Formula, Symmetry, Theory, Energy distance to the opposite-spin VBM [eV]
GdY(PO4)2, I-4m2, DFT-r2SCAN, 0.01